DFT results

When Mn2RuAl3 (P4/mmm) is calculated with optB88-vdW (remark: another spin order may be lower), the M_tot is 4.49 μB per formula unit.
When Ti2Pt6B (Fm-3m) is calculated with WC (remark: another spin order may be lower), the M_tot is 2.65 μB per formula unit.
We ran r²SCAN+rVV10 on CaZrV2O8 (I-4m2) and found that its M_tot is 0.00 μB per formula unit.
When rock-salt PrN (Fm-3m) is calculated with PBE (remark: 4f moments left out), the M_tot is 0.00 μB per formula unit.
We ran r2SCAN on CoNiGa8 (I4/mmm) and found that its M_tot is 0.00 μB per formula unit.
When Ti3CH2 (R3m) is calculated with r2SCAN, the M_tot is 0.00 μB per formula unit.
We ran r2SCAN on Li2TiF6 (P-31m) and found that its M_tot is 0.00 μB per formula unit.
When MnTlAs (P4/nmm) is calculated with PBE, the M_tot is 0.00 μB per formula unit.
We ran HSE12s on MoSnO2 (C2/m) and found that its M_tot is 0.00 μB per formula unit.
When NiPd2Be3 (P4/mmm) is calculated with r2SCAN, the M_tot is 0.00 μB per formula unit.
When NiSnF6 (R-3) is calculated with PBE, the M_tot is 0.00 μB per formula unit.
We ran HSE06 on Nb4Co3Ir5 (P2/m) (remark: another spin order may be lower) and found that its M_tot is 4.45 μB per formula unit.
We ran r²SCAN+U on Na2NiPtO4 (P2/m) and found that its M_tot is 0.00 μB per formula unit.
When NaLiTa2O6 (Immm) is calculated with r2SCAN, the M_tot is 0.00 μB per formula unit.
We ran r2SCAN on ZrMnAs (P-62m) and found that its M_tot is 0.00 μB per formula unit.
When La2MnO4 (I4/mmm) is calculated with PBEsol (remark: not the ground state), the M_tot is 3.58 μB per formula unit.
When La4Ga3FeO12 (P-1) is calculated with HSE06 (remark: other calculations of this phase find no net moment), the M_tot is 5.0 μB per formula unit.
We ran r²SCAN+rVV10 on GeS (P21/m) and found that its M_tot is 0.00 μB per formula unit.
We ran r2SCAN on HoAlO3 (Pm-3m) (remark: 4f moments left out) and found that its M_tot is 0.00 μB per formula unit.
When HgTe (P-3m1) is calculated with r²SCAN+rVV10, the M_tot is 0.00 μB per formula unit.
We ran PBEsol on RuCo4Cu3 (Pmmm) (remark: another spin order may be lower) and found that its M_tot is 7.59 μB per formula unit.
We ran r2SCAN on Ni2RhSe4 (Imma) and found that its M_tot is 0.17 μB per formula unit.
We ran PBEsol+SOC on TiCr2AlC2 (P63/mmc) (remark: other calculations of this phase find no net moment) and found that its M_tot is 1.88 μB per formula unit.
We ran r2SCAN on CoIrAl2O8 (Immm) (remark: another spin order may be lower) and found that its M_tot is 1.97 μB per formula unit.
We ran r²SCAN+U on AgBiCuF6 (C2/c) and found that its M_tot is 0.00 μB per formula unit.
When Ba2CuGe2O7 (P-421m) is calculated with r2SCAN (remark: other calculations of this phase find no net moment), the M_tot is 1.00 μB per formula unit.
We ran r²SCAN+rVV10 on Pt4CuSb3 (C2) and found that its M_tot is 0.00 μB per formula unit.
We ran r²SCAN+rVV10 on hexagonal elpasolite Cs2NaAlF6 (R-3m) and found that its M_tot is 0.00 μB per formula unit.
When TeO3 (Fd-3m) is calculated with r2SCAN, the M_tot is 0.00 μB per formula unit.
We ran r²SCAN+rVV10 on RbF3 (Ibam) and found that its M_tot is 0.00 μB per formula unit.
We ran r²SCAN+rVV10 on Ag4Se (P-6) and found that its M_tot is 0.00 μB per formula unit.
We ran BEEF-vdW on NbFeSb half-Heusler and found that its M_tot is 0.00 μB per formula unit.